Computed values

r²SCAN run on LaPd₅ in No. 191 finished: shear modulus = 47 GPa, modulus of elasticity in tension = 126 GPa
PBEsol run on RbAsTe2 in R3m finished: incompressibility = 32 GPa
r²SCAN run on GdRu3B2 in P6/mmm finished: interband imaginary permittivity ε″ at 0.5 eV = 54, interband imaginary permittivity ε″ at 0.75 eV = 47, interband imaginary permittivity ε″ at 1 eV = 50, interband imaginary permittivity ε″ at 1.25 eV = 39, interband imaginary permittivity ε″ at 1.5 eV = 23, interband imaginary permittivity ε″ at 2 eV = 14
HSE06 run on U₂PuN₃ in No. 71 finished: calculated band gap Eg = 0.00 eV
r²SCAN+U run on Rb₂SrV₃F₁₂ in No. 12 finished: effective electron mass at 16° to the ab-plane normal = 3.4 mₑ, effective electron mass in the b direction = 11 mₑ
r²SCAN run on Ti₄RuCo₄Ni in No. 123, biaxially strained by +0.75% in the (001) plane finished: volume per atom = 12.8 Å³ per atom
LDA run on NbPd₄ in No. 87 finished: electronic density of states near the Fermi level (within about 0.2 eV) = 0.747 states/eV per atom
r²SCAN+rVV10 run on CuC₅O₂N₂H₃Br in No. 26 finished: net magnetic moment μ = 0.07 μB/atom